Formula; Symmetry; Functional; Conventional cell volume [Å³]; Number of atoms in the cell
NbWSe4; P-6m2; r2SCAN+rVV10; 129.1; 6